Computed values

Task: estimate the DFT-r2SCAN result for tetragonal Ga3ZnPd4La2 (P-4m2).
Answer: elastic constant C11 130 GPa, elastic constant C12 82.0 GPa, elastic constant C13 99.9 GPa, elastic constant C33 125 GPa, elastic constant C44 24.8 GPa and elastic constant C66 -0.6 GPa

Task: estimate the r2SCAN+rVV10 with HSE06 band edges result for a strontium fluoride (110) [Fm-3m]/gallium arsenide (110) [F-43m] heterostructure.
Answer: valence band offset ΔE_v (positive if lower in GaAs) -6.24 eV and conduction band offset ΔE_c (positive if lower in GaAs) 1.53 eV

Q: What does r2SCAN+rVV10 give for the (111) surface of antiperovskite La3InN (Pm-3m) (ending in half a plane of N over La3In)?
A: The surface energy γ is 1.23 J/m^2.

Task: estimate the HSE06 + SOC result for hole transport in orthorhombic Ca2GeS3 (Immm).
Answer: largest ratio of power factor to scattering time at 300 K 38 ×10¹⁰ W/(m K² s), largest ratio of power factor to scattering time at 600 K 75 ×10¹⁰ W/(m K² s) and largest ratio of power factor to scattering time at 900 K 94 ×10¹⁰ W/(m K² s)